DFT results

Calculations on BaSi2 [P4332] (+1.5% biaxial strain parallel to (001)) with WC yield an energy relative to the unstrained cell of 3.138 meV/atom and a mean in-plane stress, positive in tension of 1.332 GPa.
Calculations on Hf3GeO8 [I-42m] with HSE06, on the structure from r2SCAN yield an electronic permittivity in HSE06 of 4.27.
With r2SCAN+rVV10, we obtain for C12H16Cl4N2O6Pd [P-1] an elastic constant (C11) of 62.8 GPa, an elastic constant (C12) of 19.3 GPa, an elastic constant (C13) of 18.5 GPa, an elastic constant (C22) of 29.1 GPa, an elastic constant (C23) of 9.9 GPa and an elastic constant (C33) of 21.4 GPa.
Calculations on CaGa2P2O7 [R32] with LDA yield a volume of 14.1 Å³/atom.
Calculations on GaP(110) covered by OsO2 with r²SCAN yield an interface energy of -2.10 J/m².
Calculations on Ba4Sb2O [I4mm] with r2SCAN and r2SCAN+rVV10 yield a refractive indices for light polarised (across c) of 2.843 and a refractive indices for light polarised (along c) of 2.766.
Calculations on Mg5CuAg6 [Immm] with r²SCAN yield a colour CIELAB (L*) of 85, a colour CIELAB (a*) of 5, a colour CIELAB (b*) of -8 and a colour CIELAB (C*) of 9.
Calculations on CoMn [Pm-3m] with PBEsol yield a calculated band gap of 0.00 eV.
Calculations on AgMg3Se4 [I-42m] with r2SCAN+rVV10 yield a volume of 26.1 Å³/atom.
With r²SCAN, we obtain for Mn6Fe3Co2Ni [Cc] a formation energy of 0.47 eV/atom.
Calculations on the C(As) defect in SrZn2As2 [P-3m1] (at the chemical potential limit most favorable to the defect) with r2SCAN with HSE06 band edges yield a formation energy with Fermi level at valence band top (charge 0) of 2.97 eV and a formation energy with Fermi level at valence band top (charge -1) of 2.98 eV.
Calculations on GaNbO4 [F-43m] with SevenNet-0 (machine-learned potential) yield a lowest optical phonon at the zone centre (negative if imaginary) of 44.63 cm⁻¹.
Calculations on Na3AuO2 [P42/mnm] with r²SCAN yield a strongest infrared line of 549 cm-1, a strongest infrared line's intensity of 791 km/mol, a total infrared intensity of 1647 km/mol and a highest polar longitudinal frequency of 619 cm-1.
With r²SCAN, we obtain for SrPdGa [P-6m2] a wavelength (dip in reflectance) of 410 nm and a reflectance (dip in reflectance) of 36 %.
Calculations on HfZr2N3 [P-3m1] with r²SCAN yield a phonon energy below which half of the resistivity at 77 K lies of 19 meV.
Calculations on LaNiAuGe2 [I-4m2] with r²SCAN yield a colour CIELAB (L*) of 74, a colour CIELAB (a*) of -4, a colour CIELAB (b*) of 1 and a colour CIELAB (C*) of 4.